{"compound": "meisserite (Na5UO2(HSO4)(SO4)3·H2O)", "method": "r2SCAN meta-GGA", "m_h* along a [m0]": 4.2}
{"compound": "NaZnHSe", "space_group": "R-3m", "method": "r2SCAN meta-GGA", "in-plane (ab) hole effective mass [m0]": 1.9, "effective mass of holes in the c direction [m0]": 0.31}